Computed values

r2SCAN+rVV10 predicts that glassy Sn₀.₇₉Si₀.₁₃Zn₀.₀₈O₁.₉₂ (remark: a learned potential made the glass) has a harmonic vibrational heat capacity per unit mass at 500 K of 0.479 J/g·K and a harmonic vibrational heat capacity per unit mass at 600 K of 0.497 J/g·K.
r2SCAN+rVV10 predicts that rhombohedral LaZnSbS in R-3m, no. 166 (at 300 K) has a median free path ℓ of the phonons that carry heat of 27 nm, a median heat-carrier speed of 1.9 km/s and a median phonon scattering time for heat-carrying modes of 14 ps.